- Cs<sub>3</sub>Ce<sub>3</sub>YS<sub>8</sub> (R-3m, rhombohedral): r2SCAN+rVV10 ΔE<sub>hull</sub> 9 meV/atom, cohesive energy E<sub>c</sub> 5.08 eV atom⁻¹, DOS at the Fermi level 0.92 per eV per atom, Sommerfeld constant without mass enhancement 32.7 mJ/(mol K²), ρ<sub>calc</sub> 4.02 g/cm^3
- NiPtCu (Imm2, orthorhombic): DFT-r2SCAN ΔE<sub>hull</sub> 54 meV/atom, cohesive energy E<sub>c</sub> 4.83 eV atom⁻¹, DOS at the Fermi level 0.73 per eV per atom, Sommerfeld constant without mass enhancement 5.16 mJ/(mol K²), ρ<sub>calc</sub> 13.83 g/cm^3, E<sub>form</sub> (SOC) -0.076 eV atom⁻¹
- LiSmGe (P-62m, hexagonal): DFT-r2SCAN ΔE<sub>hull</sub> 0.0 meV/atom, DOS at the Fermi level 0.03 per eV per atom, Sommerfeld constant without mass enhancement 0.21 mJ/(mol K²), ρ<sub>calc</sub> 5.91 g/cm^3
- Ce<sub>2</sub>Y<sub>2</sub>CI<sub>5</sub> (C2/m, monoclinic): r2SCAN+rVV10 ΔE<sub>hull</sub> 14 meV/atom, cohesive energy E<sub>c</sub> 4.54 eV atom⁻¹, DOS at the Fermi level 0.39 per eV per atom, Sommerfeld constant without mass enhancement 9.3 mJ/(mol K²), ρ<sub>calc</sub> 5.68 g/cm^3, E<sub>form</sub> (SOC) -1.292 eV atom⁻¹